DFT results

magnetite (Fe3O4) in Fd-3m by r2SCAN meta-GGA -> nearest neighbours (Fe–O) 1.88 Å
UPdCu4 in F-43m by r2SCAN meta-GGA -> nearest neighbours (Cu–Cu) 2.47 Å, nearest neighbours (Pd–Cu) 2.92 Å, nearest neighbours (U–Cu) 2.92 Å
V-Ni-Pd compound VNi₂Pd in I4/mmm by r2SCAN meta-GGA -> nearest neighbours (Ni–Ni) 2.57 Å, nearest neighbours (V–Pd) 2.57 Å
TlCaSbI₆ in P312 by r2SCAN+rVV10 -> nearest neighbours (Sb–I) 3.03 Å, nearest neighbours (Ca–I) 3.11 Å, nearest neighbours (Tl–I) 3.42 Å
Ca-Sc-In compound Ca₄ScIn₅ in P4/mmm by r2SCAN meta-GGA -> nearest neighbours (Sc–In) 3.11 Å, nearest neighbours (Ca–In) 3.31 Å
La-Ir-In compound La₃IrIn in Cm by r2SCAN meta-GGA -> nearest neighbours (La–Ir) 2.85 Å, nearest neighbours (In–In) 3.05 Å, nearest neighbours (La–In) 3.41 Å
BaNiPaS₃ (barium nickel protactinium sulfide) in Cmcm by r2SCAN meta-GGA -> nearest neighbours (Ni–S) 2.28 Å, nearest neighbours (Pa–S) 2.69 Å, nearest neighbours (Ba–S) 3.15 Å
Cs2Li2CaI6 in C2/m by r2SCAN+rVV10 -> nearest neighbours (Li–I) 2.60 Å, nearest neighbours (Ca–I) 3.11 Å, nearest neighbours (Cs–I) 3.84 Å
Ni₂S (nickel sulfide) in C2/c by r2SCAN meta-GGA -> nearest neighbours (Ni–S) 2.15 Å
Gd₇O₁₂ (gadolinium oxide) in R3̄ by r2SCAN meta-GGA -> nearest neighbours (Gd–O) 2.24 Å
BaSrTe4 in P4/nbm by r2SCAN+rVV10 -> nearest neighbours (Te–Te) 2.79 Å, nearest neighbours (Sr–Te) 3.44 Å, nearest neighbours (Ba–Te) 3.57 Å
SrYScTe4 in P2/m by r2SCAN+rVV10 -> nearest neighbours (Sc–Te) 2.90 Å, nearest neighbours (Y–Te) 3.08 Å, nearest neighbours (Sr–Te) 3.26 Å